compound; symmetry; theory; result
HfSnS4; P2/m; PET-OMat-S+D3(BJ) (machine-learned potential); "unit-cell volume 133.2 Å³; number of atoms in the cell 6; volume per atom 22.19 Å³"
titanium dioxide; I4/mmm; DFT-r2SCAN; volume of the conventional unit cell (24 atoms) 600.0 Å³